Calculated properties

| Crystal | Space group | Method | Result |
|---|---|---|---|
| O2 Tc1 | P42/mnm, tetragonal | DFT-r2SCAN | cell volume V (6 atoms) 66.42 Å³; volume per atom 11.07 Å³ |
| As2 Be1 K4 | R-3m, rhombohedral | HSE06+D3 | cell volume V (hexagonal axes, 21 atoms) 670.1 Å³ |
| Bi1 Sb3 Y4 | P2/c, monoclinic | PET-OMat-S (machine-learned potential) | cell volume (16 atoms) 485.8 Å³ |
| Al1 Cu1 O2 | P3m1, trigonal | DFT-r2SCAN | volume of the conventional unit cell 43.95 Å³; number of formula units Z 1 |
| GaB2As3 | Imm2 | DFT-PBEsol | volume of the conventional unit cell 195.0 Å³; number of formula units Z 2; volume per atom 16.25 Å³ |
| Ir1 Mg2 Ni1 O6 | R3, rhombohedral | r²SCAN+U | unit cell volume (hexagonal axes, Z = 3) 311.4 Å³ |
| As2 V1 | C2/m, monoclinic | PET-OMAD-S (machine-learned potential) | unit cell volume 187.6 Å³; number of atoms in the cell 12 |
| Ag2 Ir2 Y5 | Cmce, orthorhombic | DFT-r2SCAN | volume of the unit cell 875.2 Å³; number of atoms in the cell 36 |